Calculated properties

compound & space group & theory & result \\
\hline
K$_2$PbI$_4$ & Imma & r2SCAN & conventional cell volume 1217 Å³; number of atoms in the cell 28 \\
Cs$_2$CoCrS$_4$ & C2/m & r²SCAN+rVV10 & volume of the unit cell (32 atoms) 899.5 Å³ \\
Cu3BSe4 & I-42m & r2SCAN & cell volume V 296.6 Å³; number of formula units Z 2; volume per atom 18.54 Å³ \\
β-SrCN2 & R-3m & PBEsol & volume of the conventional unit cell (hexagonal axes) 203.2 Å³; number of formula units Z 3; volume per atom 16.93 Å³ \\